At the r2SCAN meta-GGA level, LaScSb in I4/mmm shows a μ_0M_s of 0.24 T, a spin polarization ratio at the Fermi energy (absolute value) of 28 % and an energy of the lowest non-ferromagnetic order relative to the ferromagnetic state of 7 meV per magnetic atom.